We ran r2SCAN with HSE06 band edges on N_S in stannite Cu2MgSnS4 (at the defect's most favorable μ limit) and found that its formation energy with the Fermi level at midgap is 2.64 eV. We ran r2SCAN+rVV10 on K5AsS4Cl2 [Amm2] and found that its energy above the ground-state hull is 60 meV/atom, its cohesive energy Ec is 3.29 eV per atom and its density is 2.13 g cm⁻³. When Y6InSe5 (yttrium indium selenide) [C2/m] is calculated with r2SCAN+rVV10, the elastic constant C44 is 64.9 GPa, the elastic constant C55 is 65.4 GPa, the elastic constant C66 is 46.2 GPa, the elastic constant C15 is -26.3 GPa, the elastic constant C25 is 25.3 GPa and the elastic constant C35 is 0.1 GPa. We ran r²SCAN on ScNb3C4 (scandium niobium carbide) [C2/m] and found that its density is 6.74 g cm⁻³, its energy relative to competing phases is -9 meV/atom, its cohesive energy Ec is 7.46 eV per atom and its density of states at the Fermi level is 0.28 per eV per atom. When Ag2FeInO4 [P-3m1] is calculated with r2SCAN+U and HSE06, the frequency ω of the strongest infrared-active mode is 276 1/cm, the infrared intensity IIR of the strongest IR-active phonon is 2009 km/mol, the total IR intensity is 4983 km/mol and the ωLO,max is 666 1/cm. We ran r2SCAN+rVV10 on CsNaSnBr6 [P312] and found that its principal component of the electric field gradient at the cesium site is -4.97 ×10²¹ V/m², its EFG asymmetry (Cs) is 0.00, its Cs quadrupolar coupling constant CQ (absolute value) is 0.412 MHz, its position of the highest-frequency peak in the cesium NQR spectrum is 0.088 MHz, its principal component of the electric field gradient at the sodium site is 0.26 ×10²¹ V/m² and its EFG asymmetry (Na) is 0.00. When ordered Mg0.8Hg0.2S [Cmc21] is calculated with r²SCAN, the modulus of rigidity (G) is 20 GPa and the elastic modulus (E) is 53 GPa. When Na2Se(110) with a ZnTe(110) overlayer, fit 2 is calculated with r2SCAN+rVV10 with HSE06 band edges, the valence band offset ΔEv (positive if lower in the substrate) is 0.976 eV and the conduction band offset ΔEc (positive if lower in the substrate) is 0.0628 eV. When v_V^0 (site 2 of 4) in V8GaC4 (vanadium gallium carbide) [P-1] (26-site supercell) is calculated with HSE, the density of states N(E) averaged over approximately EF ± 0.4 eV is 0.391 states/eV per atom. We ran HSE on Nb on W's site in Sr3WO6 [R-3] (site 3b at 0 0 0.5) and found that its charge-state transition level (+1/-1) referenced to the VBM is 1.16 eV and its charge-state transition level (+1/-1) under the CBM is 3.57 eV. When rock-salt ScN [Fm-3m] is calculated with r2SCAN0, the ΔHf is -2.3 eV per atom. When it is measured, the formation enthalpy is -313.8 kJ/mol (298.15 K). We ran r2SCAN+U on pyrochlore Hg2Ni2OF6 and found that its incompressibility is 118 GPa.